r2SCAN+U run on CrPa(PO4)2 [C2/m] finished: site moments (Cr) = 3.18 μB, site moments (Pa) = 0.82 μB
r2SCAN run on SrVOSe2 [C2/m] finished: site moments (O) = -0.06 μB
r2SCAN run on HfCoNi2 [P4/mmm] finished: site moments (Hf) = -0.13 μB, site moments (Co) = 0.86 μB, site moments (Ni) = 0.18 μB
r2SCAN+U run on Cs2KUBr6 [Fm-3m] finished: site moments (U) = 2.77 μB
r2SCAN run on Ti5NbZn2 [I4/mmm] finished: site moments (Nb) = -0.32 μB
r2SCAN run on Mn2VSi [Fm-3m] finished: site moments (Mn) = 0.87 μB, site moments (V) = -0.64 μB
r2SCAN run on Co2Ni9Ga [P4/mmm] finished: site moments (Co) = 2.08 μB
r2SCAN+rVV10 run on Eu3US6 [R-3] finished: site moments (Eu) = 6.56 μB